| formula | symmetry | functional | lattice thermal conductivity at 300 K by Slack's formula [W/(m K)] |
|---|---|---|---|
| In7As5S3 | R3m, no. 160 | Slack's formula on r²SCAN+rVV10's elastic constants | 2.0 |